| Crystal | Case | Method | Mean in-plane stiffness (2D Young's modulus) [N/m] |
|---|---|---|---|
| CdI2 | isolated sheet | r²SCAN | 24.63 |